formula & space group & case & theory & remark & result \\
\hline
Na2TlSbBr6 & R3 & - & r²SCAN shifted to the HSE06 gap + SOC & - & n_o(589 nm) 2.25; n_c(589 nm) 2.24 \\
SrCuCoF6 & C2 & - & r²SCAN+U and HSE06 & - & maximum polar-mode LO frequency ω_LO 524 1/cm \\
YRhBi & P-62m & - & DFT (r2SCAN) & - & N(E_F) 0.51 per eV per atom \\
In2CrPuO8 & Cmmm & - & DFT (r2SCAN) & - & Cr atomic magnetic moment μ(Cr) 1.65 Bohr magnetons; Pu atomic magnetic moment μ(Pu) 2.26 Bohr magnetons \\
SrPd2AuGe & P4/nmm & - & DFT (r2SCAN) & - & ε_2^inter(0.5 eV) 44; ε_2^inter(0.75 eV) 32; ε_2^inter(1 eV) 27; ε_2^inter(1.25 eV) 23; ε_2^inter(1.5 eV) 23; ε_2^inter(2 eV) 18 \\
Ba2AgGa7 & P-4m2 & - & DFT (r2SCAN) & - & modulus of elasticity in shear 30.8 GPa; tensile modulus 77.6 GPa; ν 0.26; calculated density 6.40 g/cm^3; hydrostatic bulk modulus 53.8 GPa; universal elastic anisotropy (A_U) 0.23 \\
Cu3VS4(100)/Rb2PtS2(001) junction & - & - & r²SCAN+rVV10 & - & shortest nearest-neighbour distance across the interface 2.24 Å \\
La3AuN & P4/mbm & - & r²SCAN+rVV10 & - & formation enthalpy -0.99 eV atom⁻¹ \\
RbCuPuTeSe2 & P21/m & - & r²SCAN+rVV10 & - & centroid of the occupied Se 4p PDOS (E_F = 0) -2.46 eV \\
Zr2Sn3S5Se5 & P3m1 & Br incorporated on the Se sublattice (site 5 of 5), 1 in 15 & DFT-LDA & doubtful: it includes the strain energy of another functional's geometry & substitutional energy -0.79 eV \\
Ti4GeN2S & P-6m2 & - & DFT (r2SCAN) & - & modulus of elasticity in shear 112 GPa; tensile modulus 279 GPa; ν 0.25; calculated density 5.39 g/cm^3; hydrostatic bulk modulus 183 GPa; universal elastic anisotropy (A_U) 0.17 \\
CaIn2P2 & P63/mmc & bands: hse06, direction: fastest, kelvin: 300, field: 100, length: 50, height: 0.8 & ensemble Monte Carlo (on r²SCAN's valleys corrected by HSE06, with an input set by hand) & with an input chosen by hand & peak electron drift velocity 1.39 10⁷ cm/s; field E at which electron v_d reaches 90% of v_max 43 kV/cm; percentage fall in electron velocity from its maximum on doubling the field 20 %; drift velocity of electrons in an electric field of 100 kV/cm 1.25 10⁷ cm/s; ensemble-averaged electron energy at a field strength of 100 kV/cm 0.344 eV; transient electron drift velocity averaged over the initial 50 nm at 100 kV/cm 1.79 10⁷ cm/s \\
Pt11Ge6 & Imm2 & (101) surface & DFT (r2SCAN) & - & surface energy γ 1.14 J m⁻² \\
CaFe2O2(PO4)2 & Fddd & - & r²SCAN+U & - & V_zz(Ca) 2.80 ×10²¹ V/m²; quadrupole asymmetry parameter for calcium 0.84; magnitude of C_Q(Ca) 2.77 MHz; max. NQR freq. (Ca) 0.548 MHz; V_zz(Fe) -4.99 ×10²¹ V/m²; quadrupole asymmetry parameter for iron 0.76 \\
ZrTe & P4/nmm & ultrathin sheet, 3 layers & DFT-LDA & - & vacuum work function 3.81 eV \\
Ta2TiSiC4 & P3m1 & - & AM05 & - & atomic volume 12.7 Å³ per atom \\